Simulation summary

Formula, Space group, Functional, Result
BaCuScTe3, "Cmcm, #63", r2SCAN and r2SCAN+rVV10, electronic permittivity 9.62; ionic permittivity 9.67; refractive index 3.10; birefringence 0.361; reflectance below the gap 0.262; electronic polarisability 30.8 Å³ per formula unit
Ba2CuAlF9, "P2_1, #4", DFT-HSE06, electronic permittivity 2.27; refractive index 1.51; birefringence 0.014; reflectance below the gap 0.041; electronic polarisability 12.9 Å³ per formula unit
La2Ag2O2SeS, "P4mm, #99", DFT-r2SCAN, electronic permittivity 6.48; ionic permittivity 17.3; refractive index 2.54; birefringence 0.076; reflectance below the gap 0.190; electronic polarisability 24.0 Å³ per formula unit
Ca2ZnSnO5, "Cmc2_1, #36", DFT-HSE06, electronic permittivity 3.63; refractive index 1.90; birefringence 0.069; reflectance below the gap 0.097; electronic polarisability 12.7 Å³ per formula unit
Ga2AlTe3, "C2/m, #12", DFT-HSE06, electronic permittivity 7.75; refractive index 2.78; birefringence 0.382; reflectance below the gap 0.222; electronic polarisability 30.6 Å³ per formula unit
Li5NbO5, C2/c, DFT-HSE06, electronic permittivity 3.03; refractive index 1.74; birefringence 0.071; reflectance below the gap 0.073; electronic polarisability 10.9 Å³ per formula unit
Ca7CuPt2O12, C2, DFT-HSE06, electronic permittivity 4.13; refractive index 2.03; birefringence 0.134; reflectance below the gap 0.116; electronic polarisability 33.7 Å³ per formula unit
BaZn2Si2O7, "Cmcm, #63", DFT-HSE06, electronic permittivity 2.76; refractive index 1.66; birefringence 0.045; reflectance below the gap 0.062; electronic polarisability 14.9 Å³ per formula unit